Simulation summary

- Cs2FeF6 in I4/mmm: hybrid DFT (HSE06) unit cell volume (Z = 2) 378.0 Å³
- Y6FeSi2S14 in P3: DFT (r2SCAN) unit cell volume (23 atoms) 475.4 Å³, volume per atom 20.67 Å³
- Pd2Cu5 in C2/m: DFT-PBEsol cell volume (Z = 2) 174.0 Å³
- cubic AuIn in No. 221: DFT (LDA) unit cell volume (Z = 1) 38.85 Å³, volume per atom 19.43 Å³
- monoclinic YNiZn11 in No. 12: DFT (r2SCAN) cell volume (Z = 2) 382.7 Å³, volume per atom 14.72 Å³
- monoclinic MgCd2ZnSO3 in No. 6: MACE-MPA-0 (machine-learned potential) volume of the unit cell 130.4 Å³, number of atoms in the cell 8, volume per atom 16.30 Å³
- hexagonal Hf3Zr3FeBi2 in No. 189: DFT (r2SCAN) cell volume V (9 atoms) 195.0 Å³, volume per atom 21.66 Å³
- tetragonal V2S5 in No. 139: DFT (r2SCAN) unit cell volume (Z = 2) 404.5 Å³
- orthorhombic Sr4Cu3Si in No. 25: r2SCAN+rVV10 volume of the unit cell (8 atoms) 221.8 Å³, volume per atom 27.73 Å³
- cubic Rb2LiMoF6 in No. 225: hybrid DFT (HSE06) unit-cell volume 593.3 Å³, number of formula units Z 4
- rhombohedral SrZrN2 in No. 166: BLYP unit cell volume (hexagonal axes, Z = 3) 183.8 Å³
- orthorhombic Ti6SiN4 in No. 63: DFT (r2SCAN) unit cell volume (Z = 4) 488.0 Å³